According to r2SCAN meta-GGA, Ra2ScO3Cl (P4/nmm) has a unit cell volume of 280.0 Å³, a number of formula units Z of 2 and a volume per atom of 20.00 Å³.

At the r2SCAN meta-GGA level, Ti6O11 (C2/m) shows a volume of the unit cell of 392.0 Å³ and a number of formula units Z of 2.

According to MACE-MPA-0 (machine-learned potential), Rb4In4As3P (P1) has a cell volume V of 402.5 Å³, a number of formula units Z of 1 and a volume per atom of 33.54 Å³.

At the r2SCAN meta-GGA level, In3AlGa2As3Sb3 (P31m) shows a unit cell volume of 345.1 Å³, a number of formula units Z of 1 and a volume per atom of 28.76 Å³.

According to DFT (PBEsol), Cs2Pb2Cl5Br (Cmmm) has a cell volume V (20 atoms) of 729.3 Å³.

At the DFT-LDA level, BiSe (P21/c) shows a volume of the unit cell of 232.7 Å³ and a number of atoms in the cell of 8.

At the r2SCAN meta-GGA level, ScRh7 (Fm-3m) shows a volume of the unit cell of 452.8 Å³ and a number of formula units Z of 4.

According to r2SCAN meta-GGA, CGe14Si (P3m1) has a volume of the unit cell (16 atoms) of 340.8 Å³.